GGA-PBEsol predicts that Ti3FeTe6 (R-3) has a bulk modulus B of 70 GPa.